Computed values

According to GGA-PBEsol, the potassium copper telluride KCuTe (space group No. 129) has a min. optical phonon freq. at Γ (imag. as negative) of -35.62 cm-1.
According to r²SCAN, Cs2NaLuF6 (space group Fm-3m) has a net spin moment of 0.0 μB/atom.
According to r²SCAN+rVV10, TlSbF6 (space group R-3) has a calculated band gap Eg of 4.7 eV.
At the HSE level, LiAs3O4Cl2 (space group P21) shows a calculated band gap Eg of 3.7 eV.
According to PET-MAD-S 1.6 (machine-learned potential), intermetallic NbAl2Ir (space group No. 123) has a volume of 15 A^3/atom.
At the r²SCAN level, ordered Cs0.5Na0.5CrAs (space group No. 129) (remark: the magnetic order is undecided) shows a largest atom-resolved magnetic moment of 3.53 Bohr magnetons, a saturation magnetic polarisation Js of 0.51 T, a modulus of the electron spin polarization P(EF) of 98 % and a min(E_non-FM) − EFM of 0.0 meV per magnetic atom.
According to HSE06@PBE, CaPbSn2O6 (space group P4/mmm) has a calculated lowest direct bandgap of 4.395 eV.
At the r²SCAN level, intermetallic CaSc2 (space group No. 139) shows a volumetric mass density of 2.40 g/cm³, a crystal binding energy relative to isolated atoms of 3.22 eV atom⁻¹ and an electronic density of states at the Fermi level N(EF) of 0.879 per eV per atom.
At the r²SCAN level, intermetallic TiNiAl (space group No. 63) shows a volumetric mass density of 5.36 g/cm³, a decomposition energy (negative if stable) of 27 meV/atom, a crystal binding energy relative to isolated atoms of 4.86 eV atom⁻¹ and an electronic density of states at the Fermi level N(EF) of 0.82 per eV per atom.
At the r²SCAN level, the scandium technetium oxide Sc2TcO5 (space group No. 12) shows a largest atom-resolved magnetic moment of 1.11 Bohr magnetons and a saturation magnetic polarisation Js of 0.25 T.
According to r²SCAN, the copper manganese fluoride CuMn2F6 (space group No. 14) has a volumetric mass density of 4.30 g/cm³ and a crystal binding energy relative to isolated atoms of 4.28 eV atom⁻¹.
At the HSE level, Tl2BrF (space group I4/mcm) shows a calculated minimum direct band gap of 2.75 eV.
At the r²SCAN level, intermetallic GdPdBi (space group No. 216) shows an exothermicity of the N2 uptake reaction of 2.20 eV per molecule and a first-step N2 uptake by mass of 3.0 %.
According to HSE, ordered Cs2K0.5Li0.5GaF6 (space group No. 166) has a calculated band gap Eg of 8.7 eV.
At the r²SCAN+U level, the calcium lanthanum nickel oxide CaLa2NiO6 (space group No. 36) shows a formation energy of -2.7 eV atom⁻¹.
At the derived from a calculation of effective masses (r²SCAN on HSE06+D3's structure, without spin-orbit coupling) level, NbSe2Br2 (space group No. 12) shows a limited m*_DOS for electrons (r2SCAN) of 2.81 m0.